Simulation summary

We ran r²SCAN on rhombohedral Zr<sub>3</sub>Al<sub>4</sub>C<sub>6</sub> in R-3m and found that its net moment per formula unit is 0.00 μB. We ran PBEsol+SOC on tetragonal UAsSe in I4/mmm (remark: another spin order may be lower) and found that its net moment per formula unit is 1.61 μB. When hexagonal caesium auride (CsAu) in P6<sub>3</sub>/mmc is calculated with r²SCAN, the net moment per formula unit is 0.00 μB. When tetragonal YPd<sub>12</sub>Bi<sub>3</sub> in P4/mmm is calculated with r²SCAN, the net moment per formula unit is 0.00 μB. When orthorhombic ZrCoNiGa in Imm2 is calculated with TM (remark: another spin order may be lower), the net moment per formula unit is 1.85 μB. When monoclinic NbI<sub>2</sub>Br<sub>2</sub> in C2/m is calculated with r²SCAN, the net moment per formula unit is 0.00 μB. We ran r²SCAN+rVV10 on monoclinic SnPO<sub>4</sub> in C2 and found that its net moment per formula unit is 0.00 μB. We ran r²SCAN on orthorhombic Tl<sub>2</sub>Ag<sub>2</sub>GeS<sub>4</sub> in C222 and found that its net moment per formula unit is 0.00 μB.